First-principles data

Q: What does r2SCAN+rVV10 give for AsCsH (C2/m)?
A: The hole mass (along b) is 0.36 m_e, the hole mass (at 22° from the normal to the ab plane) is 0.65 m_e and the hole mass (along [10−1]) is 1.3 m_e.